Simulation summary

r2SCAN gives gallium tantalate in Pnc2, no. 30 an elastic tensor component C<sub>11</sub> of 361 GPa, an elastic tensor component C<sub>12</sub> of 168 GPa, an elastic tensor component C<sub>13</sub> of 118 GPa, an elastic tensor component C<sub>22</sub> of 355 GPa, an elastic tensor component C<sub>23</sub> of 176 GPa and an elastic tensor component C<sub>33</sub> of 307 GPa.
r2SCAN gives Co<sub>2</sub>Zr<sub>13</sub> in P-1, no. 2 an elastic tensor component C<sub>11</sub> of 136 GPa, an elastic tensor component C<sub>12</sub> of 80.0 GPa, an elastic tensor component C<sub>13</sub> of 77.7 GPa, an elastic tensor component C<sub>22</sub> of 134 GPa, an elastic tensor component C<sub>23</sub> of 74.4 GPa and an elastic tensor component C<sub>33</sub> of 129 GPa.
r2SCAN gives BaMgO<sub>7</sub>Te<sub>2</sub> in Ama2, no. 40 an elastic tensor component C<sub>11</sub> of 233 GPa, an elastic tensor component C<sub>12</sub> of 53.1 GPa, an elastic tensor component C<sub>13</sub> of 53.9 GPa, an elastic tensor component C<sub>22</sub> of 95.2 GPa, an elastic tensor component C<sub>23</sub> of 29.7 GPa and an elastic tensor component C<sub>33</sub> of 241 GPa.
r2SCAN predicts that NdTaO4 in P2/c has an elastic tensor component C<sub>11</sub> of 290 GPa, an elastic tensor component C<sub>12</sub> of 105 GPa, an elastic tensor component C<sub>13</sub> of 131 GPa, an elastic tensor component C<sub>22</sub> of 206 GPa, an elastic tensor component C<sub>23</sub> of 99.7 GPa and an elastic tensor component C<sub>33</sub> of 295 GPa.
r2SCAN predicts that Pd<sub>4</sub>Sb<sub>3</sub>Sr<sub>2</sub>Y in P-4m2, no. 115 has an elastic tensor component C<sub>11</sub> of 114 GPa, an elastic tensor component C<sub>12</sub> of 47.5 GPa, an elastic tensor component C<sub>13</sub> of 66.9 GPa, an elastic tensor component C<sub>33</sub> of 111 GPa, an elastic tensor component C<sub>44</sub> of 12.1 GPa and an elastic tensor component C<sub>66</sub> of 34.4 GPa.
r2SCAN gives C<sub>2</sub>SbSnTi<sub>4</sub> in P-6m2, no. 187 an elastic tensor component C<sub>11</sub> of 239 GPa, an elastic tensor component C<sub>12</sub> of 116 GPa, an elastic tensor component C<sub>13</sub> of 83.3 GPa, an elastic tensor component C<sub>33</sub> of 267 GPa and an elastic tensor component C<sub>44</sub> of 99.0 GPa.
r2SCAN gives Y2CoIrSi4 in Amm2 an elastic tensor component C<sub>11</sub> of 214 GPa, an elastic tensor component C<sub>12</sub> of 79.8 GPa, an elastic tensor component C<sub>13</sub> of 125 GPa, an elastic tensor component C<sub>22</sub> of 191 GPa, an elastic tensor component C<sub>23</sub> of 94.9 GPa and an elastic tensor component C<sub>33</sub> of 237 GPa.
r2SCAN gives calcium triphosphide in P-1, no. 2 an elastic tensor component C<sub>44</sub> of 31.1 GPa, an elastic tensor component C<sub>55</sub> of 41.3 GPa, an elastic tensor component C<sub>66</sub> of 40.6 GPa, an elastic tensor component C<sub>14</sub> of 6.6 GPa, an elastic tensor component C<sub>15</sub> of -6.7 GPa and an elastic tensor component C<sub>16</sub> of -6.9 GPa.